Simulation summary

Q: What does r2SCAN give for UNiAs2 in P4/nmm?
A: The formation energy is -0.77 eV per atom.

Q: What does r2SCAN+U+rVV10 shifted to the HSE06 gap give for Mn3VCl8 in R-3m?
A: The refractive index at long wavelengths is 1.83, the electronic permittivity is 3.36, the refractive index at 589 nm is 1.87, the birefringence at long wavelengths is 0.057, the birefringence at 589 nm is 0.065 and the Abbe number is 37.

Task: estimate the r2SCAN result for MgVRh in P4/nmm.
Answer: nearest neighbours (V–Rh) 2.54 Å and nearest neighbours (Mg–Rh) 2.75 Å

Task: estimate the r2SCAN result for Al4Mo5ReN12 in Amm2 (rich: N).
Answer: surface energy of the lowest termination of the easiest face at the N-rich limit 1.54 J/m² and work function of the lowest termination of the easiest face at the N-rich limit 4.73 eV

Q: What does r2SCAN give for LaPdAg in Pnma?
A: The electrons per atom (filled shells, Ag 4d) is 9.8 and the band centre from the Fermi level (filled shells, Ag 4d) is -4.99 eV.

Task: estimate the r2SCAN+U result for AgNiF3 in Cmcm.
Answer: electron density of states mass 0.48 m_e, effective density of conduction states at 300 K 8.5e+18 per cm³, distance to the next conduction band of its spin 1.81 eV, hole mass 4.1 m_e, hole density of states mass 8.7 m_e and effective density of valence states at 300 K 6.4e+20 per cm³

Task: estimate the r2SCAN+rVV10 result for a trigonal Ti3O(0001)/rhombohedral GeSb2Te4(0001) junction.
Answer: shortest distance across 2.67 Å

Task: estimate the r2SCAN result for Co3AuSi6 in R-3m.
Answer: absorption of a small sphere in water (400 to 700 nm) 17 μm²/μm³ and absorption of a small sphere in water (700 to 1350 nm) 6.7 μm²/μm³